TiMo2Ni9 (space group Fmmm) by EAM (force field) -> unit cell volume 574.1 Å³, number of formula units Z 4
alpha-sodium borohydride (space group F-43m) by HSE06 -> conventional cell volume (Z = 4) 225.6 Å³, volume per atom 9.400 Å³
Zr3Sn (space group P63/mmc) by r²SCAN -> unit cell volume (8 atoms) 178.6 Å³
Ba2IrCu (space group Amm2) by MACE-MPA-0 (machine-learned potential) -> unit cell volume (Z = 2) 243.7 Å³
ZrTa2SiC4 (space group P3m1) by PET-OMat-S (machine-learned potential) -> unit-cell volume 110.9 Å³, number of atoms in the cell 8
Sr2Ge3O8 (space group C2/m) by r²SCAN -> cell volume 328.6 Å³, number of atoms in the cell 26
La6Ac2O10NF (space group P2/m) by r²SCAN -> conventional cell volume (Z = 1) 342.6 Å³
La3MoO6 (space group C2/m) by r²SCAN -> volume of the conventional unit cell (40 atoms) 678.4 Å³
CeRe4Al2 (space group Cmmm) by GGA-PBE -> conventional cell volume (14 atoms) 256.8 Å³
CaPbCu2As2F2 (space group Imma) by HSE06 -> cell volume V 567.2 Å³, number of formula units Z 4, volume per atom 17.72 Å³
Hf4Nb4ZnIn (space group Cmmm) by HSE06 -> unit cell volume (Z = 2) 394.4 Å³, volume per atom 19.72 Å³
La4Al2O (space group I4/mmm) by GGA-PBEsol -> unit cell volume (Z = 2) 383.0 Å³
Sc3Au2CuZn3 (space group P-62m) by PET-OMat-S (machine-learned potential) (remark: doubtful: it relaxed to a cell whose proportions differ from the given one's by over 8%) -> cell volume V (Z = 1) 159.9 Å³
CuCdGaS3 (space group Cm) by r²SCAN+D3(BJ) -> cell volume 244.0 Å³, number of atoms in the cell 12
Cs2Mn3F8 (space group P-3m1) by r²SCAN+U -> unit cell volume (13 atoms) 281.6 Å³
Hf2Al2C (space group R-3m) by HSE06 -> cell volume V (hexagonal axes, 15 atoms) 267.1 Å³
magnesium zirconate (space group R-3) by GGA-PBE (remark: doubtful) -> unit cell volume (hexagonal axes, Z = 6) 356.0 Å³
Ge3In2O6 (space group I4/mmm) by r²SCAN -> unit cell volume (Z = 2) 316.7 Å³
Zr2AgAuZn2 (space group P-6m2) by SOGGA -> volume of the unit cell 102.2 Å³, number of atoms in the cell 6
Li4Ca2Si2S3 (space group R-3m) by r²SCAN -> unit cell volume (hexagonal axes, Z = 3) 622.7 Å³
BaSrZnN2 (space group I4mm) by r²SCAN -> cell volume 208.5 Å³, number of formula units Z 2, volume per atom 20.85 Å³
SnO2 (space group P3221) by MACE-MPA-0 (machine-learned potential) -> cell volume (Z = 3) 174.2 Å³
InB (space group P2/m) by r²SCAN -> unit-cell volume 1238 Å³, number of atoms in the cell 72
W2RhAg (space group I4/mmm) by r²SCAN -> volume of the conventional unit cell (8 atoms) 122.7 Å³, volume per atom 15.34 Å³
NiGe3 (space group Im-3) by GGA-PBEsol -> cell volume V 564.8 Å³, number of formula units Z 8
antiperovskite Ba3SnO (space group Pm-3m) by GGA-PBEsol -> cell volume 156.5 Å³, number of atoms in the cell 5
lead sulfite (space group Pnma) by GGA-PBEsol -> conventional cell volume (Z = 4) 291.9 Å³
PbZn5SeTe5 (space group P3m1) by PET-MAD-S 1.6 (machine-learned potential) -> cell volume V 359.1 Å³, number of atoms in the cell 12
calcium bromide (space group Fm-3m) by PBEsol+D3(BJ) -> unit cell volume 338.2 Å³, number of formula units Z 4, volume per atom 28.18 Å³
ordered Mg0.75Zn0.25O (space group R-3m) by MACE-MPA-0 (machine-learned potential) -> volume of the unit cell (hexagonal axes, 24 atoms) 234.6 Å³, volume per atom 9.775 Å³
ScAl5N6 (space group P-4m2) by r²SCAN -> volume of the conventional unit cell 132.5 Å³, number of formula units Z 1, volume per atom 11.04 Å³
brookite TiO2 (space group Pbca) by GGA-PBEsol -> unit cell volume 255.7 Å³, number of formula units Z 8, volume per atom 10.65 Å³